CaMn2Al10 in Cmcm | r²SCAN (remark: metallic, and in good metals electrons carry most of the heat) | bulk over shear modulus 1.38 | longitudinal sound speed 7.00 km/s | transverse sound speed 4.25 km/s | mean sound speed 4.70 km/s | Debye temperature 551 K | minimum lattice thermal conductivity 1.3 W/(m K)
Gd₂RuO₅ in Pnma, No. 62 | HSE06 | computed band gap 2.06 eV
CsTlBr₂ in R-3m, No. 166 | HSE06 | computed least direct gap 4.27 eV | computed band gap with spin-orbit coupling 3.83 eV | computed least direct gap with spin-orbit coupling 4.03 eV
BaCa2Mg, (110) film, about 12 Å thick (on the ordered crystal's own axes), with Li for the outermost Ca | HSEsol | computed band gap 0.00 eV
CaNiTi(PO₄)₃ in R3c, No. 161 | r2SCAN+U | density 3.15 g/cm³
TaN-terminated Ta₂N(11−21) (ε-Fe2N type)–CuZn(110) interface | r2SCAN+rVV10 | work of separation 3.07 J/m² | work of adhesion (at most twice the metal's surface energy) 3.07 J/m² | contact angle 25 degrees | spacing 2.14 Å
Ag8In in I4/mmm, (001) surface, 4.1 Å film | r2SCAN+SOC (remark: doubtful: the k-mesh, or the interpolation on it, may be too coarse) | work function 4.31 eV
ordered InP₀.₆As₀.₄ in R3m, No. 160 | PET-MAD-S 1.6 (machine-learned potential) | bulk modulus 61 GPa
C-type lutetium pyrosilicate, N substitutional on O, 2c site (0, 0, 0.5) | HSE06 | zero phonon line (electron capture at charge 0) 3.67 eV | relaxation energy (electron capture at charge 0) 1.33 eV | mean phonon energy (electron capture at charge 0) 86 meV | lower bound on the Huang Rhys factor (electron capture at charge 0) 15.5 | classical barrier to nonradiative capture (electron capture at charge 0) 1.03 eV | emission peak if radiative (electron capture at charge 0) 2.34 eV
CdLa₂PbO₆ in R3, No. 146 | MACE-MPA-0 (machine-learned potential) | volume 15.9 Å³ per atom
tin selenohypodiphosphate (Sn₂P₂Se₆) in P2₁/c, No. 14 | AMSET without the carriers' screening of phonons (r2SCAN's bands fitted to HSE06's, with spin-orbit coupling) | mobility of holes at 900 K by AMSET 2 cm²/(V s) | peak power factor with holes at 900 K by AMSET 3.1 μW/(cm K²) | Seebeck coefficient with 10¹⁹ holes per cm³ at 900 K by AMSET 501 μV/K | peak figure of merit with holes at 900 K for an assumed lattice 0.26 | mobility of holes at 900 K by AMSET along the second-best axis 2 cm²/(V s) | rate at which polar phonons scatter holes in the pure crystal at 900 K 666.6 per ps
BaCu₃ in R-3m, No. 166 | r²SCAN | elastic constant (C11) 119 GPa | elastic constant (C12) 50.7 GPa | elastic constant (C13) 23.0 GPa | elastic constant (C33) 90.3 GPa | elastic constant (C44) 11.1 GPa | elastic constant (C14) 6.7 GPa